DFT results

compound, space group, system, method, remark, result
4H-SiC, P63mc, N on C's site next to O on C's site, r2SCAN, -, binding energy (positive if they attract) (N_C(+1) + O_C(+2) → N_C–O_C(+3)) -0.87 eV; binding energy (positive if they attract) (N_C(+1) + O_C(+1) → N_C–O_C(+2)) -0.40 eV; binding energy (positive if they attract) (N_C(+1) + O_C(0) → N_C–O_C(+1)) 0.20 eV
polar orthorhombic HfO2, Pca2_1, Mg–Al defect pair (Mg_Hf–Al_Hf), HSE06, the host may rearrange around Al_Hf–Mg_Hf(0); the host may rearrange around Al_Hf(+1); the host may rearrange around Mg_Hf(+1), binding energy (positive if they attract) (Fermi level at the host's own trapped hole's level) 0.66 eV
beta-Ga2O3, C2/m, Sn–Mg defect pair (Sn_Ga–Mg_Ga), HSE06, -, binding energy (positive if they attract) (Mg_Ga(0) + Sn_Ga(+1) → Mg_Ga–Sn_Ga(+1)) 0.18 eV; binding energy (positive if they attract) (Mg_Ga(-1) + Sn_Ga(+1) → Mg_Ga–Sn_Ga(0)) 0.48 eV
hafnon (HfSiO4), -, N–B defect pair (N_O–B_Si), r2SCAN, B_Si–N_O(+4) has rearranged away from the named sites, binding energy (positive if they attract) (B_Si(0) + N_O(+4) → B_Si–N_O(+4)) 4.19 eV